Calculated properties

Q: What does r2SCAN+rVV10 give for LaSr5Te6 (space group C2/m)?
A: The ΔE_f is -1.98 eV per atom.

Task: estimate the r2SCAN+rVV10 with HSE06 band edges result for Co on Sb's site in BaSb2Se4 (space group P21/c) (site 4e at 0.4 0.03 0.59).
Answer: zero-phonon transition energy for electron capture by the q = 0 defect 1.31 eV, lattice relaxation energy for electron capture by the 0 charge state 0.62 eV, ⟨ħω⟩ (e⁻ capture, initial q = 0) 15 meV, lower limit on the Huang–Rhys factor for electron capture by a center of charge 0 41.4, classical barrier for nonradiative electron capture in the 0 charge state 0.19 eV and free-to-bound emission peak (radiative electron capture, initial q = 0) 0.69 eV